Calculated properties

Q: What does r2SCAN+rVV10 give for V3In2Cl8 (R-3m, No. 166) (remark: the magnetic order is undecided)?
A: The largest atomic moment is 2.44 μB, the magnetisation is 0.00 T and the lead of parallel spins over the best other order is -40 meV per magnetic atom.

Q: What does HSE06+D3 give for GaS (R-3m) (+2.25% shear strain between [11-20] and [0001])?
A: The mean distance to the nearest neighbour is 2.329 Å, the shortest distance from S to its first shell of neighbours is 2.329 Å and the longest distance from S to its first shell of neighbours is 2.330 Å.

Task: estimate the r2SCAN+U result for V2MnCaBa2F14 (C2/c, No. 15).
Answer: volume 13.9 Å³ per atom

Q: What does r2SCAN give for Li3BP2O8 (P-1, No. 2)?
A: The electron mass (at 17° from the normal to the ab plane) is 0.57 m_e, the electron mass (at 18° from b) is 0.63 m_e and the electron mass (at 24° from a) is 0.68 m_e.

Task: estimate the r2SCAN result for CoTa2O6 (P42/mnm).
Answer: density 8.35 g/cm³, energy above competing phases -26 meV/atom and cohesive energy 6.88 eV/atom

Q: What does r2SCAN+rVV10 give for TiO2(110) (P4_2/mnm) with an orthorhombic KAuO2(011) overlayer, fit 3?
A: The work of separation is 0.620 J/m², the shortest distance across is 1.93 Å and the interface dipole is -1.11 eV.

Q: What does r2SCAN give for AlMgYS4 (Imma, No. 74) (evaluated at temperature T = 300 K)?
A: The cubic forces at classical thermal displacements percent of harmonic is 18, the four phonon percent of heat carrying phonons scattering is 7 and the tunnelling percent of conductivity is 5.

Task: estimate the r2SCAN result for Na3Ce2ThS6 (C2/m).
Answer: states at the Fermi level 0.60 per eV per atom